{"formula": "LaMg9Ga3", "sg": "C2/m", "xc": "DFT-r2SCAN", "DOS(EF) [per eV per atom]": 0.35}
{"formula": "Ta2Nb3W", "sg": "Cmmm", "xc": "DFT-r2SCAN", "elastic modulus c11 [GPa]": 263, "elastic modulus c12 [GPa]": 188, "elastic modulus c13 [GPa]": 161, "elastic modulus c22 [GPa]": 268, "elastic modulus c23 [GPa]": 156, "elastic modulus c33 [GPa]": 287}
{"formula": "Rb4Au2BiP", "sg": "Amm2", "xc": "r2SCAN+rVV10", "convex hull distance ΔE_hull [meV atom⁻¹]": 16, "cohesion energy [eV per atom]": 2.64, "crystal density [g/cm^3]": 5.86, "formation energy per atom including spin-orbit coupling [eV per atom]": -0.500}
{"formula": "Ga4In2PSb5", "sg": "P3m1", "case": "biaxially strained by +2.4% in the (11-20) plane", "xc": "DFT-PBEsol", "strain energy [meV atom⁻¹]": 10.52, "average of the two in-plane principal stresses (tension taken as positive) [GPa]": 2.293}
{"formula": "hexagonal BaTiO3", "sg": "P6_3/mmc", "case": "native oxygen interstitial, optimal growth conditions for forming the defect", "xc": "r2SCAN with HSE06 band edges", "remark": "further charges may be stable; The perfect crystal gains by a distortion that a defect or a carrier set off in another calculation, so it is probably unstable at 0 K, and these numbers are for the undistorted form", "defect formation energy with EF halfway between the VBM and CBM [eV]": 2.77}
{"formula": "half-Heusler NbIrGe", "xc": "HSE06+SOC", "Seebeck coefficient α at 900 K without doping [μV/K]": -316}
{"formula": "Sc6Rh5", "sg": "Immm", "xc": "DFT-r2SCAN", "wavelength at the reflectance minimum [nm]": 430, "minimum reflectance of the dip [%]": 35}
{"formula": "pyrochlore Y2Hf2O7", "case": "hole transport", "xc": "HSE06+SOC", "600 K Seebeck coefficient when doped to 1e+18 carriers per cubic centimeter [μV/K]": 752, "600 K Seebeck coefficient when doped to 1e+19 carriers per cubic centimeter [μV/K]": 554, "600 K Seebeck coefficient when doped to 1e+20 carriers per cubic centimeter [μV/K]": 359, "600 K Seebeck coefficient when doped to 1e+21 carriers per cubic centimeter [μV/K]": 181}
{"formula": "NaPuMo2O8", "sg": "I-4", "xc": "DFT-r2SCAN", "shear modulus μ [GPa]": 34.6, "tensile modulus [GPa]": 89.9, "Poisson's ratio (μ)": 0.30, "crystal density [g/cm^3]": 6.15, "bulk modulus B [GPa]": 74.0, "universal anisotropy factor AU": 0.57}
{"formula": "HfLi4Zn", "sg": "F-43m", "xc": "RPA@r2SCAN", "ΔHf [eV per atom]": 0.3}
{"formula": "Sc2Te3", "sg": "Fddd", "case": "scandium-site zirconium, 16g site at (0.12, 0.12, 0.04)", "xc": "r2SCAN+rVV10 with HSE06 band edges", "(0/+) level relative to the valence band maximum [eV]": 0.59, "(0/+) level's depth below the conduction band minimum [eV]": 0.01}
{"formula": "CaMn2As2", "sg": "P-3m1", "case": "+1% biaxial strain in the (0001) plane", "xc": "DFT-PBEsol", "remark": "not the ground state; without LO-TO splitting", "highest phonon wavenumber at q = 0 (without LO–TO splitting) [cm⁻¹]": 285}
{"formula": "Tl2S3", "sg": "P6_3mc", "case": "carriers: both", "xc": "DFT-HSE06", "HSE06 minimum direct VB1–VB2 splitting near the VBM [eV]": 0.22, "HSE06 contrast between electron and hole directions": 5.4, "averaged effective mass of the heavier carrier type with the HSE06 hybrid functional [mₑ]": 0.88}
{"formula": "MgAu2In", "sg": "Pmmn", "xc": "DFT-r2SCAN", "V/N [Å3/atom]": 19}
{"formula": "TaW4MoN6", "sg": "P3m1", "xc": "PBEsol+DMFT", "largest long-lived d-shell local moment in the paramagnetic state [μB]": 0.180, "largest unscreened (instantaneous) d-shell local moment [μB]": 1.763, "mass enhancement m*/m": 1.032}
{"formula": "YRhB4", "sg": "Pbam", "xc": "DFT-PBEsol", "superconducting critical temperature Tc at μ* = 0.10 [K]": 2.0, "superconducting critical temperature Tc at μ* = 0.16 [K]": 0.29}